Pb2Bi2S5, sheet, two layers, parallel, S over a deeper S by r2SCAN+rVV10 → interlayer binding energy of the bilayer 0.275 J/m2
PbSeTeZn, 2D sheet, bilayer, one layer rotated by 180°, Se directly above Te by PET-OMAD-S+D3(BJ) (machine-learned potential) → interlayer binding energy of the bilayer 0.300 J/m2
MgO6Si2Sn, 2D sheet, bilayer, parallel stacking, Sn over Mg by rev-vdW-DF2 → interlayer binding energy of the bilayer 0.265 J/m2